Compound, Symmetry, Case, Functional, Result
AlW5V6, Immm, -, DFT-r2SCAN, bulk modulus 239 GPa
half-Heusler PdYSb, -, "(111)-oriented surface, terminated by a half layer of Y over Pd, from the bulk band edges", DFT-HSE06, surface ionization energy 2.14 eV